At the r²SCAN shifted to the HSE06 gap level, Na2Li(NH2)3 in P42/m shows a threshold energy for direct absorption of 1 per micrometer of 4.19 eV, a computed absorption threshold measured from the band-gap energy of 0.20 eV, a threshold energy for direct absorption of 10 per micrometer of 5.33 eV, a direct-transition absorption coefficient α(589 nm) of 0.00 per μm and a maximum theoretical PV efficiency for a 0.5-micrometer-thick absorber (direct absorption only) of 0.0 %.

According to PBEsol, ZrTiPt2Si2 in P-4m2 has a wavenumber of the lowest-lying optical phonon at the Brillouin zone centre (negative if imaginary) of 104.8 1/cm.

At the r2SCAN level, Sc2Mg3Co2 in Cmmm (remark: metallic, and in good metals electrons carry most of the heat) shows a ratio of bulk modulus to shear modulus of 1.57, a longitudinal wave speed c_L of 5.55 km/s, a transverse elastic wave velocity v_t of 3.26 km/s, an average acoustic velocity of 3.61 km/s, a Debye characteristic temperature of 400 K and a κ_ph,min of 0.93 W/(m·K).

According to r²SCAN+D4, BaAgI3 in C2/m has an ε_∞ (isotropic average) of 4.110 and a n_avg (long-wavelength limit, mean over directions) of 2.027.

At the PET-OMAD-S+D3(BJ) (machine-learned potential) level, YAgTiS4 in Imma (remark: without LO-TO splitting) shows a highest optical phonon frequency at Γ of 369 1/cm.

At the r2SCAN level, Na3NiCr3S8 in R-3m shows a hole eff. mass (ab plane) of 2.0 mₑ and a hole effective mass along c of 31 mₑ.

At the r2SCAN level, NiCr3(SO4)6 (0001) in R3 (Ni-terminated, with 3 O beneath) shows a WF of 8.57 eV.

At the r2SCAN level, Ag2Au5Zn2In in P4/mbm shows an unscreened free-carrier plasma energy ħω_p of 6.47 eV, a smallest principal value of unscreened ħω_p of 5.96 eV, a −ε_1/ε_2 at 633 nm of 1.5, an absorptance averaged over the solar spectrum in the opaque limit of 20 %, a fraction of daylight transmitted by a 10-nm-thick film of 28 % and an energy width ΔE of the hyperbolic window of 0.00 eV.

According to r²SCAN with HSE06 band edges, an Yb3Si5 contact to H-terminated diamond(110) (remark: this method failed its lab check) has an n-type SBH of 3.91 eV and a p-type SBH of 1.38 eV.

According to HISS, KPrCdSe3 in Cmcm has a total magnetic moment per atom of 0.33 Bohr magnetons per atom.

According to r2SCAN, NiPt5Cu4 in P4/mmm has a stiffness matrix element C11 of 340 GPa, a stiffness matrix element C12 of 149 GPa, a stiffness matrix element C13 of 190 GPa, a stiffness matrix element C33 of 243 GPa, a stiffness matrix element C44 of 100 GPa and a stiffness matrix element C66 of 60.6 GPa.

At the r²SCAN+rVV10 level, Y3In3ZrTe8 in R-3m shows a computed energy gap including spin-orbit interaction of 0.00 eV.

At the r2SCAN level, LaCoN3 in P-1 (remark: without LO-TO splitting) shows a highest optical phonon frequency at Γ of 1809 1/cm.

At the r²SCAN+rVV10 level, RbTlSnCl6 in P-31c shows a mean Bader basin volume V_Bader of Rb of 29.8 Å^3, a mean Bader basin volume V_Bader of Tl of 33.5 Å^3, a mean Bader basin volume V_Bader of Sn of 12.5 Å^3 and a mean Bader basin volume V_Bader of Cl of 33.2 Å^3.

At the r2SCAN level, Ba3Mg2In in Cmmm shows an occupation n_5p per Ba atom of 6.0, an occupied Ba 5p band center relative to the Fermi level of -14.19 eV, an occupation n_5s per In atom of 1.7, an occupied In 5s band center relative to the Fermi level of -4.96 eV, an occupation n_5p per In atom of 3.1 and an occupied In 5p band center relative to the Fermi level of -0.89 eV.

According to r2SCAN, TiNbCo2 in P4/mmm has a ρ × λ (worst axis) of 13.2 ×10⁻¹⁶ Ω m² and a spin polarization P of the electric current of 27 %.